Simulation summary

CsTaTeO6 (Imma, No. 74), neutral O vacancy by r²SCAN with the RPA's correction => RPA-corrected oxygen vacancy formation energy 2.66 eV
Na2CdSiO4 (Pc, No. 7), neutral O vacancy by r²SCAN with the RPA's correction => RPA-corrected oxygen vacancy formation energy 5.02 eV